DFT results

Formula & Symmetry & Theory & Result \\
\hline
MnWV$_{6}$ & P4/mmm & r2SCAN+rVV10 & unit-cell volume (8 atoms) 104.3 Å³ \\
La$_{5}$NaS$_{8}$ & I$\bar{4}$ & r2SCAN meta-GGA & unit-cell volume 670.9 Å³; number of atoms in the cell 28 \\
Na$_{3}$ThP$_{3}$O$_{11}$ & P$\bar{1}$ & r2SCAN meta-GGA & unit-cell volume (Z = 2) 454.0 Å³ \\
rock-salt hafnium nitride & - & RPBE & unit-cell volume 95.16 Å³; number of formula units Z 4; volume per atom 11.90 Å³ \\